Computed values

Compound	Space group	System	Method	Remark	Result	observed
Mg-Zr-Ir-In compound MgZrIrIn	F-43m	-	TM	-	effective mass of electrons 1.06 m0	-
Mn4GaSnC2	P-6m2	-	r2SCAN meta-GGA	-	DOS at EF with SOC 0.45 per eV per atom	-
Y3MoRu4	P4/mmm	-	TM	-	volume 18.0 Å³ per atom	-
GdMnB4	Pbam	-	r2SCAN meta-GGA	-	Gd 5d PDOS at EF (states/eV/Gd atom) 0.14; Gd 4f PDOS at EF (states/eV/Gd atom) 0.034; Mn 3d PDOS at EF (states/eV/Mn atom) 0.65; B 2p PDOS at EF (states/eV/B atom) 0.087	-
amorphous tellurium-oxygen (33.3 at.% Te and 66.7 at.% O)	-	V_O center, mean over sites, Fermi level at the valence band's top, against O2 molecules	r2SCAN meta-GGA	the same calculation in HSE06 failed its lab check; a learned potential made the glass	formation energy in charge state +2 -1.06 eV; formation energy in charge state +1 0.90 eV; formation energy in charge state 0 2.03 eV; formation energy in charge state -1 4.44 eV; formation energy in charge state -2 6.09 eV	-
BaAg2GeTe4	I222	-	HSE06 hybrid DFT	-	calculated Eg^dir 0.11 eV; calculated band gap with SOC 0.24 eV; density 5.84 g cm⁻³; formation energy ΔEcp relative to the most competing phases 8 meV atom⁻¹	-
KTl2V3F12 (potassium thallium vanadium fluoride)	R-3m	-	HSE06 hybrid DFT	-	highest V on-site moment magnitude within atom-centered spheres 1.52 μB	-
AgAl2S3Br	Cm	-	PET-OMAD-S (machine-learned potential)	-	compression modulus 34 GPa	-
CoTi2O2(PO4)2	P21/c	-	r2SCAN+U	-	E_hull 0.0 meV atom⁻¹; density 3.60 g cm⁻³	-
MgZnO2	Pmmn	-	rigid-ion Morse (force field)	-	compression modulus 179 GPa	-
BaPH	R3m	-	r2SCAN meta-GGA	-	Ba-projected mean phonon frequency 80 cm⁻¹; P-projected mean phonon frequency 180 cm⁻¹; H-projected mean phonon frequency 1047 cm⁻¹	-
RbLiZn3O4 (rubidium lithium zinc oxide)	Cm	-	r2SCAN meta-GGA	-	Zn–O nearest-neighbor distance 1.91 Å; Li–O nearest-neighbor distance 1.93 Å; Rb–O nearest-neighbor distance 2.90 Å	-
ordered Hf0.25Zr0.75O2	I-42m	-	r2SCAN meta-GGA	-	temperature coefficient of the band gap at 300 K -0.65 meV/K; zero-point renormalization of the band gap -547 meV; vibrational correction to the energy gap at 300 K including zero-point motion -649 meV; band gap shift ΔEg at 300 K relative to 0 K -102 meV; orientationally averaged clamped-ion permittivity 5.00	-
Li2GeO3 (lithium metagermanate)	Cmc21	-	DFT (PBEsol)	-	lowest q = 0 optical phonon frequency ν_opt (minus sign if imaginary) 150.8 cm⁻¹; mean high-frequency relative permittivity 3.062; long-wavelength refractive index n∞ averaged over polarisation directions 1.750	refractive index 1.73 (orthorhombic, at 589 nm, single value)
NbSe2ICl	P-1	-	r2SCAN+rVV10	-	in-plane conduction-band effective mass 1.1 m0; density-of-states mass of conduction electrons 2.0 m0; effective density of states in the conduction band at 300 K 7.3e+19 cm^-3; gap to the next-higher conduction band 0.65 eV; hole effective mass 3.0 m0; in-plane hole effective mass 2.9 m0	-
AgMo3O4(PO4)3	P-1	-	r2SCAN+U	-	B/G ratio 2.11; longitudinal speed of sound 4.83 km/s; shear wave velocity 2.60 km/s; average speed of sound 2.91 km/s; Debye temp. 366 K; minimum lattice thermal conductivity κ_min 1.0 W m-1 K-1	-